crystal  symmetry  method  remark  result
Tl2TiSi3O9  P63/m  r2SCAN  -  unit cell volume (Z = 2) 407.4 Å³
InAlSe2  C2/c  SG4  -  volume of the unit cell 385.7 Å³; number of formula units Z 4; volume per atom 24.11 Å³
tetragonal Cs₂RhClBr₅  No. 107  OFR2  -  unit cell volume (18 atoms) 565.5 Å³; volume per atom 31.42 Å³
monoclinic PdSe₂O₅  No. 15  rev-vdW-DF2  -  volume of the unit cell (32 atoms) 463.0 Å³; volume per atom 14.47 Å³
GdYSeS  R3m  r2SCAN  -  unit cell volume (hexagonal axes) 275.0 Å³; number of formula units Z 3
orthorhombic La₃SiTe₂  No. 70  r2SCAN+rVV10  -  unit cell volume (96 atoms) 3149 Å³; volume per atom 32.80 Å³
tetragonal SrLa₂O₂F₄  No. 139  PBEsol  -  cell volume (18 atoms) 261.2 Å³
rhombohedral GaBAsSb  No. 160  PET-MAD-S 1.6 (machine-learned potential)  -  conventional cell volume (hexagonal axes, Z = 3) 244.2 Å³
monoclinic Li₄ZnTeO₆  No. 15  HSE06  -  unit-cell volume 447.4 Å³; number of atoms in the cell 48; volume per atom 9.320 Å³
rhombohedral HfVWC₂  No. 160  PBEsol  -  volume of the conventional unit cell (hexagonal axes, Z = 3) 177.0 Å³
rhombohedral Cd₅Zn₂SSe₆  No. 160  MACE-MPA-0 (machine-learned potential)  -  unit cell volume (hexagonal axes, Z = 3) 1165 Å³
triclinic NbRuNiCu  No. 2  SevenNet-0 (machine-learned potential)  doubtful: it relaxed to a cell whose proportions differ from the given one's by over 8%  unit cell volume (Z = 1) 55.43 Å³
Mg2TiSiN4  Pmn21  PBEsol  -  unit cell volume (Z = 2) 183.4 Å³
CdZnTe2  R3m  PW91  -  conventional cell volume (hexagonal axes) 401.6 Å³; number of formula units Z 3
tetragonal ZnS₂O₆F₂  No. 82  r2SCAN  -  cell volume V (Z = 4) 716.3 Å³; volume per atom 16.28 Å³
orthorhombic WMoPt₂Al₄  No. 47  HSEsol  -  cell volume 116.6 Å³; number of formula units Z 1
tetragonal CsKCd₂As₂  No. 99  PET-OMAD-S (machine-learned potential)  -  unit cell volume 175.0 Å³; number of formula units Z 1
trigonal Mo₂VSnSe₈  No. 156  rev-vdW-DF2  -  unit cell volume (Z = 1) 261.5 Å³; volume per atom 21.79 Å³
tetragonal TiNbIn  No. 107  HSE06  -  unit-cell volume 111.9 Å³; number of formula units Z 2
tetragonal W₃TaGeSi₇  No. 99  PBEsol  -  unit cell volume 165.4 Å³; number of atoms in the cell 12
tetragonal Rh₈Cu  No. 139  r2SCAN  -  cell volume V 245.1 Å³; number of atoms in the cell 18; volume per atom 13.62 Å³
trigonal GeAlSbSe  No. 156  r2SCAN+D3(BJ)  -  cell volume V (Z = 1) 110.2 Å³
monoclinic Bi₂CdHfO₆  No. 7  HSE06  -  conventional cell volume (20 atoms) 291.6 Å³; volume per atom 14.58 Å³
GeC3Si6  Cm  PBEsol  -  volume of the conventional unit cell (20 atoms) 282.3 Å³
rhombohedral SiSn  No. 166  LDA  -  cell volume (hexagonal axes, 12 atoms) 314.0 Å³; volume per atom 26.17 Å³
orthorhombic Y₆Ir₅Pd  No. 71  r2SCAN  -  cell volume 483.1 Å³; number of atoms in the cell 24
TaWS4  P-6m2  PBE+D3(BJ)  -  cell volume 108.5 Å³; number of atoms in the cell 6; volume per atom 18.08 Å³
orthorhombic BaLuHO₂  No. 19  r2SCAN  -  unit cell volume (20 atoms) 320.4 Å³
rhombohedral BeHgMg₂S₄  No. 160  LDA  -  volume of the conventional unit cell (hexagonal axes, Z = 3) 489.1 Å³
tetragonal Sr₄ZnCdSi₄O₂S₁₂  No. 81  PBEsol  -  unit cell volume 535.2 Å³; number of formula units Z 1
orthorhombic Co₃IrAl₂Ga₂  No. 47  PBEsol  -  unit cell volume 95.97 Å³; number of atoms in the cell 8
tetragonal MgCdZnAs₂  No. 142  r2SCAN  -  unit cell volume (160 atoms) 3696 Å³; volume per atom 23.10 Å³